DFT results

Q: What does r²SCAN, with independent particles give for Mg3Ir (P63/mmc)?
A: The k (film, λ = 193 nm) is 1.33, the film RI at 193 nm is 1.27 and the thickness needed to block 193 nm light to OD 3 is 83 nm.

Task: estimate the r²SCAN, with independent particles result for YNi7O12 (Im-3).
Answer: k (film, λ = 193 nm) 0.89 and film RI at 193 nm 1.42